Computed values

| crystal | space group | system | method | remark | result |
|---|---|---|---|---|---|
| Rb2Li14Sn3O14 | Immm, no. 71 | - | r2SCAN meta-GGA | - | mean Bader atomic volume of rubidium 24.0 Å^3; mean Bader atomic volume of lithium 2.9 Å^3; mean Bader atomic volume of tin 10.2 Å^3; mean Bader atomic volume of oxygen 16.3 Å^3 |
| LaCu2GeSi | I4mm, no. 107 | - | r2SCAN meta-GGA | - | principal component of the electric field gradient at the lanthanum site 2.64 ×10²¹ V/m²; electric field gradient asymmetry η at the lanthanum nucleus 0.00; La quadrupolar coupling magnitude 13.1 MHz; highest La NQR frequency 2.81 MHz; principal component of the electric field gradient at the copper site -1.23 ×10²¹ V/m²; electric field gradient asymmetry η at the copper nucleus 0.11 |
| Sc2HfGa6 | P6/mmm | - | r2SCAN meta-GGA | - | L* 77; a* coordinate in CIELAB color space 1; colour coordinate b* -2; C*ab 2 |
| BaV2PdO8 | P-3, no. 147 | biaxially strained by -2% in the (11-20) plane | vdW-DF2 | - | ΔE vs. the undeformed cell 3.839 meV per atom; mean in-plane normal stress in the tension-positive convention -1.857 GPa |
| Ba2Zn4SnSi3 | P4mm, no. 99 | - | r2SCAN meta-GGA | metallic, and in good metals electrons carry most of the heat | ratio of bulk modulus to shear modulus 1.49; longitudinal wave velocity 4.52 km s⁻¹; S-wave velocity VS 2.69 km s⁻¹; mean sound velocity vm 2.98 km s⁻¹; Debye temperature θD 318 K; amorphous limit of the lattice thermal conductivity 0.71 W/(m K) |
| Sr3MgAu5 | Pmmn, no. 59 | - | r2SCAN meta-GGA | - | total magnetic moment per atom 0.00 μ_B/atom |
| TaCu2Zn3 | P4/mmm, no. 123 | - | M06-SX | - | near-Fermi-level density of states (DOS, window half-width ≈ 0.2 eV) 0.230 states/eV per atom |
| Al6N5P | P31m, no. 157 | biaxially strained by -1.2% in the (0001) plane | HSE06+BSE | - | refractive index at 589 nm including excitonic effects 2.424 |
| Mn6FeCo | P4/mmm | - | r2SCAN meta-GGA | - | N(EF) 0.35 per eV per atom |
| Co3Fe(PO4)4 | Pm, no. 6 | - | r²SCAN+U and HSE06 | signs depend on the cell's orientation | piezoelectric charge coefficient d11 1.2 pC/N; piezoelectric charge coefficient d12 0.0 pC/N; piezoelectric charge coefficient d13 -0.3 pC/N; piezoelectric charge coefficient d15 1.6 pC/N; piezoelectric charge coefficient d24 -1.8 pC/N; piezoelectric charge coefficient d26 -1.3 pC/N |
| Au5Ag2In3 | C2/c, no. 15 | - | HSE06 hybrid DFT | - | theoretical electronic band gap 0.00 eV |
| Eu3SbO7 | Cmcm, no. 63 | - | r2SCAN meta-GGA | - | effective mass of holes in the b direction 2.2 m0; hole mass along the a-axis 3.2 m0; c-axis hole mass mh,c 3.9 m0 |
| orthorhombic Cu3AsS4 | - | V_Cu migration, ion charge: 1, path: the easiest | r²SCAN on a learned potential's paths | - | Em 0.81 eV |
| A15 V3Ir | - | (100) facet, terminated by a half-occupied layer of V over V2Ir | r2SCAN meta-GGA | - | WF 4.37 eV |
| distrontium silicate (Sr2SiO4) | Fddd, no. 70 | at T = 600 K | r2SCAN meta-GGA | - | 50% quantile of the κL-weighted phonon frequency distribution for a 100 nm grain size 70 cm⁻¹; 90% quantile of the κL-weighted phonon frequency distribution for a 100 nm grain size 191 cm⁻¹ |
| B2PAs | R3m, no. 160 | biaxially strained by +1.2% in the (10-10) plane | WC | - | directional harmonic mean hole mass ⟨1/mh*⟩⁻¹ 0.258 m0 |
| LiSbBr6 | C2/m, no. 12 | - | r²SCAN+rVV10 | - | average Bader charge of Li 0.91 e; average Bader charge of Sb 1.82 e; average Bader charge of Br -0.45 e |
| Li4Sr3Sn2N6 | C2/m, no. 12 | - | r2SCAN meta-GGA | - | E_f -0.56 eV/atom |
| Cd3BeTe4 | P-43m, no. 215 | - | r²SCAN+rVV10 | - | LTC in the direction of easiest heat flow at 300 K from the phonon Boltzmann equation at the r2SCAN level 4.47 W/(m K) |
| non-crystalline Ge–Te–Se (30 at.% Ge, 36 at.% Te and 34 at.% Se) | - | - | r²SCAN+rVV10 | a learned potential made the glass; this method failed its lab check; its conductivities tend to be low | Allen–Feldman thermal conductivity κAF at 300 K 0.131 W/(m K); α(300 K) 0.107 mm²/s |
| Pb2Sn2MgS5 | R3m, no. 160 | pressurized to 8 GPa | OFR2 | - | near-Fermi-level density of states (DOS, window half-width ≈ 0.2 eV) 0.044 states/eV per atom |
| InB3Sb2As2 | Amm2, no. 38 | -4.5% biaxial strain in (001), no Poisson relaxation | r2SCAN meta-GGA | - | minimum optical phonon frequency ω_min at the Γ point (imaginary modes negative) 17.95 cm⁻¹ |
| Hf2Rh2BiSb | Pm, no. 6 | - | r²SCAN shifted to the HSE06 gap | - | refractive index n (λ → ∞) 3.94; high-frequency relative permittivity 15.5; real part of the complex refractive index at 589 nm 4.71; static electronic birefringence 0.002; birefringence Δn at 589 nm 0.030; direct absorption onset at α = 1 μm⁻¹ 1.41 eV |
| FrPuO4 | P4/mmm, no. 123 | - | r²SCAN+U | - | energy above the hull (EAH) 26 meV per atom; mass per unit volume 7.75 g/cm3 |